SDU (space group C2/m) by DFT-r2SCAN (remark: has imaginary modes) => phonon ω<sub>min</sub> (imaginary modes negative) -28 1/cm, frequency of the highest phonon mode 888 1/cm, highest zone-center longitudinal optical phonon frequency 885 1/cm
V<sub>3</sub>Pt contact to O-terminated diamond(110) by r²SCAN with HSE06 band edges (remark: this method failed its lab check) => electron barrier height 3.06 eV, hole barrier height 2.23 eV
K2TaCl6 (space group Fm-3m) by r²SCAN+rVV10 => density 3.33 g/cm^3; vs measured: K2TaCl6 (phase not stated): density = 3.017 g/cm³
BaPb<sub>2</sub> (space group P6/mmm) by OFR2 => calculated bandgap energy 0.0 eV